DFT results

Q: What does r²SCAN+rVV10 give for interstitial Cl in In4As3P [Pmm2] (remark: may include the filling of a band)?
A: The binding energy of a single interstitial Cl atom is -1.24 eV.